formula, space group, theory, result
Rb3UNp3Se8, R-3m, r2SCAN+rVV10, atomisation energy per atom 4.70 eV per atom; ρ_calc 6.08 g/cm³; formation enthalpy with spin-orbit coupling -1.678 eV per atom
Cs2Ba(SeO3)2, R-3m, r2SCAN shifted to the HSE06 gap, long-wavelength index of refraction 1.73; electronic contribution to the dielectric constant 2.98; n at 589 nm 1.75; double refraction at long wavelengths 0.108; Δn(589 nm) 0.116; Abbe number Vd 41